Calculations on La4Ni2In3 in No. 10 with DFT (r2SCAN) yield a σ_abs/V for a small spherical nanoparticle in water at λ = 400–700 nm of 17 μm²/μm³ and a σ_abs/V for a small spherical nanoparticle in water at λ = 700–1350 nm of 5.5 μm²/μm³.
With DFT (r2SCAN), we obtain for La2Au3ZnIn4 in No. 115 a σ_abs/V for a small spherical nanoparticle in water at λ = 400–700 nm of 18 μm²/μm³ and a σ_abs/V for a small spherical nanoparticle in water at λ = 700–1350 nm of 6.5 μm²/μm³.
Calculations on ScZrPd2 in No. 225 with DFT (r2SCAN) yield a σ_abs/V for a small spherical nanoparticle in water at λ = 400–700 nm of 29 μm²/μm³ and a σ_abs/V for a small spherical nanoparticle in water at λ = 700–1350 nm of 6.0 μm²/μm³.
Calculations on Pt3Zn in No. 139 with DFT (r2SCAN) yield a σ_abs/V for a small spherical nanoparticle in water at λ = 400–700 nm of 12 μm²/μm³ and a σ_abs/V for a small spherical nanoparticle in water at λ = 700–1350 nm of 2.8 μm²/μm³.
With DFT (r2SCAN), we obtain for Sr2PdAuN in No. 123 a σ_abs/V for a small spherical nanoparticle in water at λ = 400–700 nm of 21 μm²/μm³ and a σ_abs/V for a small spherical nanoparticle in water at λ = 700–1350 nm of 8.5 μm²/μm³.
With DFT (r2SCAN), we obtain for Ca4RuZn in C2/c a σ_abs/V for a small spherical nanoparticle in water at λ = 400–700 nm of 36 μm²/μm³ and a σ_abs/V for a small spherical nanoparticle in water at λ = 700–1350 nm of 5.8 μm²/μm³.
Calculations on MgIn5 in No. 65 with DFT (r2SCAN) yield a σ_abs/V for a small spherical nanoparticle in water at λ = 400–700 nm of 3.2 μm²/μm³ and a σ_abs/V for a small spherical nanoparticle in water at λ = 700–1350 nm of 0.85 μm²/μm³.
Calculations on CaIrZn in No. 74 with DFT (r2SCAN) yield a σ_abs/V for a small spherical nanoparticle in water at λ = 400–700 nm of 22 μm²/μm³ and a σ_abs/V for a small spherical nanoparticle in water at λ = 700–1350 nm of 6.0 μm²/μm³.
Calculations on La2Rh3CuGe4 in No. 115 with DFT (r2SCAN) yield a σ_abs/V for a small spherical nanoparticle in water at λ = 400–700 nm of 24 μm²/μm³ and a σ_abs/V for a small spherical nanoparticle in water at λ = 700–1350 nm of 6.1 μm²/μm³.
Calculations on La2ScSnC in No. 123 with DFT (r2SCAN) yield a σ_abs/V for a small spherical nanoparticle in water at λ = 400–700 nm of 14 μm²/μm³ and a σ_abs/V for a small spherical nanoparticle in water at λ = 700–1350 nm of 6.2 μm²/μm³.
With DFT (r2SCAN), we obtain for Y2AuSn3 in No. 69 a σ_abs/V for a small spherical nanoparticle in water at λ = 400–700 nm of 16 μm²/μm³ and a σ_abs/V for a small spherical nanoparticle in water at λ = 700–1350 nm of 4.4 μm²/μm³.
With DFT (r2SCAN), we obtain for BaGa3Ge in No. 107 a σ_abs/V for a small spherical nanoparticle in water at λ = 400–700 nm of 11 μm²/μm³ and a σ_abs/V for a small spherical nanoparticle in water at λ = 700–1350 nm of 4.2 μm²/μm³.
Calculations on Ag5InGa2 in No. 71 with DFT (r2SCAN) yield a σ_abs/V for a small spherical nanoparticle in water at λ = 400–700 nm of 11 μm²/μm³ and a σ_abs/V for a small spherical nanoparticle in water at λ = 700–1350 nm of 2.1 μm²/μm³.
Calculations on YSbTe in No. 139 with r2SCAN+rVV10 yield a σ_abs/V for a small spherical nanoparticle in water at λ = 400–700 nm of 14 μm²/μm³ and a σ_abs/V for a small spherical nanoparticle in water at λ = 700–1350 nm of 7.8 μm²/μm³.
With DFT (r2SCAN), we obtain for CoIrAl2 in No. 123 a σ_abs/V for a small spherical nanoparticle in water at λ = 400–700 nm of 16 μm²/μm³ and a σ_abs/V for a small spherical nanoparticle in water at λ = 700–1350 nm of 7.0 μm²/μm³.
Calculations on BaAu4 in No. 12 with DFT (r2SCAN) yield a σ_abs/V for a small spherical nanoparticle in water at λ = 400–700 nm of 24 μm²/μm³ and a σ_abs/V for a small spherical nanoparticle in water at λ = 700–1350 nm of 8.1 μm²/μm³.
With DFT (r2SCAN), we obtain for MgGa3 in Pmm2 a σ_abs/V for a small spherical nanoparticle in water at λ = 400–700 nm of 3.6 μm²/μm³ and a σ_abs/V for a small spherical nanoparticle in water at λ = 700–1350 nm of 0.90 μm²/μm³.
With DFT (r2SCAN), we obtain for Ba2InGa2 in No. 15 a σ_abs/V for a small spherical nanoparticle in water at λ = 400–700 nm of 20 μm²/μm³ and a σ_abs/V for a small spherical nanoparticle in water at λ = 700–1350 nm of 5.9 μm²/μm³.
Calculations on Mg2Zn15Ga2 in R-3m with DFT (r2SCAN) yield a σ_abs/V for a small spherical nanoparticle in water at λ = 400–700 nm of 5.8 μm²/μm³ and a σ_abs/V for a small spherical nanoparticle in water at λ = 700–1350 nm of 2.1 μm²/μm³.
Calculations on MgGa2 in No. 191 with DFT (r2SCAN) yield a σ_abs/V for a small spherical nanoparticle in water at λ = 400–700 nm of 5.8 μm²/μm³ and a σ_abs/V for a small spherical nanoparticle in water at λ = 700–1350 nm of 1.1 μm²/μm³.
Calculations on Sr3Au4Al4 in No. 71 with DFT (r2SCAN) yield a σ_abs/V for a small spherical nanoparticle in water at λ = 400–700 nm of 21 μm²/μm³ and a σ_abs/V for a small spherical nanoparticle in water at λ = 700–1350 nm of 6.6 μm²/μm³.
With DFT (r2SCAN), we obtain for Cu2AgAu6 in No. 12 a σ_abs/V for a small spherical nanoparticle in water at λ = 400–700 nm of 32 μm²/μm³ and a σ_abs/V for a small spherical nanoparticle in water at λ = 700–1350 nm of 1.0 μm²/μm³.
Calculations on CaZrRh in P4/nmm with DFT (r2SCAN) yield a σ_abs/V for a small spherical nanoparticle in water at λ = 400–700 nm of 18 μm²/μm³ and a σ_abs/V for a small spherical nanoparticle in water at λ = 700–1350 nm of 5.3 μm²/μm³.
Calculations on RhHfTe4 in No. 10 with r2SCAN+rVV10 yield a σ_abs/V for a small spherical nanoparticle in water at λ = 400–700 nm of 14 μm²/μm³ and a σ_abs/V for a small spherical nanoparticle in water at λ = 700–1350 nm of 5.5 μm²/μm³.
With r2SCAN+rVV10, we obtain for CsCd4As3 in No. 166 a σ_abs/V for a small spherical nanoparticle in water at λ = 400–700 nm of 7.6 μm²/μm³ and a σ_abs/V for a small spherical nanoparticle in water at λ = 700–1350 nm of 2.5 μm²/μm³.
With DFT (r2SCAN), we obtain for MgHfRhIn in No. 99 a σ_abs/V for a small spherical nanoparticle in water at λ = 400–700 nm of 12 μm²/μm³ and a σ_abs/V for a small spherical nanoparticle in water at λ = 700–1350 nm of 4.0 μm²/μm³.
With DFT (r2SCAN), we obtain for CaLaMgAg in No. 99 a σ_abs/V for a small spherical nanoparticle in water at λ = 400–700 nm of 27 μm²/μm³ and a σ_abs/V for a small spherical nanoparticle in water at λ = 700–1350 nm of 6.2 μm²/μm³.
Calculations on Sr2Pd3CuZn4 in P-4m2 with DFT (r2SCAN) yield a σ_abs/V for a small spherical nanoparticle in water at λ = 400–700 nm of 29 μm²/μm³ and a σ_abs/V for a small spherical nanoparticle in water at λ = 700–1350 nm of 3.9 μm²/μm³.
With DFT (r2SCAN), we obtain for Zr5Si3 in I4/mcm a σ_abs/V for a small spherical nanoparticle in water at λ = 400–700 nm of 13 μm²/μm³ and a σ_abs/V for a small spherical nanoparticle in water at λ = 700–1350 nm of 6.5 μm²/μm³.
With DFT (r2SCAN), we obtain for Sr2Mg3Ga in No. 166 a σ_abs/V for a small spherical nanoparticle in water at λ = 400–700 nm of 32 μm²/μm³ and a σ_abs/V for a small spherical nanoparticle in water at λ = 700–1350 nm of 4.6 μm²/μm³.
With DFT (r2SCAN), we obtain for ZrCuAuAl in P63mc a σ_abs/V for a small spherical nanoparticle in water at λ = 400–700 nm of 12 μm²/μm³ and a σ_abs/V for a small spherical nanoparticle in water at λ = 700–1350 nm of 4.6 μm²/μm³.
With DFT (r2SCAN), we obtain for Rh6Ir2Zn in No. 12 a σ_abs/V for a small spherical nanoparticle in water at λ = 400–700 nm of 7.6 μm²/μm³ and a σ_abs/V for a small spherical nanoparticle in water at λ = 700–1350 nm of 1.6 μm²/μm³.